Computed values

RbGdS₄ [P4/nbm] by HSE -> calculated band-gap energy 2.07 eV
KPt2S3 [R-3m], Br on S's site by r²SCAN with HSE06 band edges -> ZPL (h⁺ capture at q = 0) 1.20 eV, structural relaxation energy after a defect of charge 0 captures a hole 0.49 eV, average vibrational quantum for hole capture by a center of charge 0 23 meV, lower bound on the Huang–Rhys factor S for hole capture in charge state 0 21.7, crossing-point barrier for nonradiative multiphonon hole capture by the center in charge state 0 0.25 eV, emission peak energy for radiative hole capture in charge state 0 0.71 eV
Cu3PS4 [Pmn21] by r²SCAN -> ΔEf -0.37 eV/atom
Sc₃Au₂Zn₃ [P6̄2m] by r²SCAN -> average DOS within approximately ±0.2 eV of the Fermi level 0.727 states/eV per atom
V₄O₇F₅ [C2] by HSE -> calculated band-gap energy 0.00 eV
Ca2PdPtO6 [P312] by HSE06+BSE -> lowest dipole-allowed exciton energy 2.562 eV
Sc₃Zn [Imma] by r²SCAN -> magnetic moment 0.18 μB/atom
LiFe₅O₈ [P4₃32] by r²SCAN+U -> magnetic moment 0.36 μB/atom; vs lab value: saturation moment per atom 0.34 μB (absolute saturation, 0 K)
IrCuGa2 [Cmme] by r²SCAN -> Fermi-level density of states g(EF) in the presence of SOC 0.10 per eV per atom
FePt2 [I4/mmm] by r²SCAN with spin–orbit coupling -> MAE density 2.72 MJ/m³, magnetocrystalline energy 0.73 meV per magnetic atom, anisotropy field 6.4 T, magnetic hardness parameter √(K/(μ₀M_s²)) 1.74, theoretical (BH)_max 225 kJ/m³, spin-only magnetisation 1.06 T
Cd₆S₂Se₃Te [P3m1] by HSE -> calculated Eg^dir 0.839 eV
PdRh₂Al₃ [P3̄m1] by GGA-PBEsol (remark: doubtful: the cell and its end members may not have kept one structure) -> E_mix (ref. RhAl and PdAl, both Pm3̄m) 44.53 meV/atom